Computed values

Ho$_{2}$NiB$_{4}$O$_{10}$ (space group P2$_{1}$/c, #14) was studied in r2SCAN+U (remark: 4f levels left out), where its calculated bandgap energy equals 3.94 eV. SrLa$_{4}$Al$_{4}$TiO$_{15}$ (space group Pmma, #51) was studied in HSE06 hybrid DFT, where its calculated bandgap energy equals 3.74 eV. Within r2SCAN meta-GGA, YLuTi$_{2}$O$_{7}$ (space group C2, #5) is found to have a calculated bandgap energy of 4.26 eV. Sc2HfTi3N6 (space group C2/m) was studied in HSE06 hybrid DFT, where its calculated bandgap energy equals 0.00 eV. Within r2SCAN meta-GGA, Ni$_{12}$SiB$_{5}$ (space group Immm, #71) is found to have a calculated bandgap energy of 0.00 eV. Ac$_{2}$Cu$_{2}$O$_{5}$ (space group C2/m, #12) was studied in r2SCAN+U, where its calculated bandgap energy equals 1.41 eV. Y$_{2}$ScAu(010) (space group Imm2, #44) (7.6 Å film) was studied in MS-B86bl, where its calculated bandgap energy equals 0.00 eV. Ba$_{2}$IrCuAl$_{4}$ (space group Amm2, #38) was studied in GGA-PBEsol, where its calculated bandgap energy equals 0.00 eV.